First-principles data

We ran DFT (r2SCAN) on BaNS₄V₃ (space group P1) and found that its volume is 18 Å³ per atom.
When the (10-10) surface of TbIrIn (space group P-62m) (ending in Tb over Ir) is calculated with DFT (r2SCAN), the tensile surface stress averaged over directions is 0.5 N/m.
We ran r2SCAN with spin–orbit coupling on Mn₃Se₄Te₂ (space group P3m1) and found that its magnetic anisotropy constant is 2.50 MJ/m³, its magnetic anisotropy energy is 1.1 meV per magnetic atom, its magnetic anisotropy field is 12 T, its magnetic hardness parameter is 3.35, its bound on the energy product is 56 kJ/m³ and its spin magnetisation is 0.53 T.
We ran hybrid DFT (HSE06) on a defect pair of a phosphorus dopant on a silicon site and an oxygen monovacancy (PSi–VO) in α-quartz O₂Si (space group P3₂21) and found that its net spin moment (charge +1) is 0 μB and its net spin moment (charge 0) is 1 μB.
When Cd₅Se₄Te (space group I-4) is calculated with r2SCAN+rVV10, the energy of formation is -0.7 eV per atom.
We ran r2SCAN+rVV10 on the (11-24) surface of EuZnGe (space group P63/mmc) and found that its work function is 3.6 eV.
We ran DFT (r2SCAN) on an AsF₄KO(100) slab (space group P2₁/c) (K-terminated, with F beneath) and found that its outer atoms move out from slab middle (K) is -0.50 Å.
When Al₆CaPd (space group P4/mmm) is calculated with MACE-MPA-0 (machine-learned potential) (remark: without LO-TO splitting), the top optical phonon is 364 cm⁻¹.
When Nb2SeS (space group Pmm2) (Pmm2 order with 25% unlike pairs) is calculated with DFT (PBEsol), the density of states within about 0.4 eV of the Fermi level is 0.646 states/eV per atom.
When a neodymium monovacancy (VNd) in I₃NdO₉ (space group P2₁/c) (Δμ from equilibrium with the host's decomposition products) is calculated with r2SCAN with HSE06 band edges (remark: further charges may be stable), the formation energy with Fermi level at valence band top (charge +1) is 2.46 eV, the formation energy with Fermi level at valence band top (charge 0) is 4.61 eV, the formation energy with Fermi level at valence band top (charge -1) is 6.54 eV and the formation energy with Fermi level at valence band top (charge -3) is 10.20 eV.
When Br₂Hg₅O₄ (space group Ibam) is calculated with DFT (r2SCAN), the field gradient Vzz (O) is -10.3 ×10²¹ V/m², the field gradient's asymmetry (O) is 0.41, the quadrupole coupling size (O) is 6.37 MHz, the highest NQR line (O) is 1.85 MHz, the field gradient Vzz (Br) is 5.63 ×10²¹ V/m² and the field gradient's asymmetry (Br) is 0.66.
When a Fe₅Ti₄Zr(110) slab (space group P4/mmm) (film 4.2 angstroms in thickness) is calculated with DFT (r2SCAN) (remark: doubtful), the surface energy is 2.0 J/m².